Simulation summary

formula; symmetry; method; result
ordered Ba0.5Sr0.5NiZnGe2; C222; SevenNet-0 (machine-learned potential); volume of the unit cell (20 atoms) 397.6 Å³
Cu2O (copper oxide); Pn-3m; RPBE; "volume of the unit cell (Z = 2) 83.30 Å³; volume per atom 13.88 Å³"
Cl1 La2 O1; R-3m; DFT-HSE06; "unit cell volume (hexagonal axes) 251.4 Å³; number of formula units Z 3; volume per atom 20.95 Å³"
V-W-Al compound V3W2Al; P4/mmm; AM05; "volume of the conventional unit cell 84.91 Å³; number of formula units Z 1; volume per atom 14.15 Å³"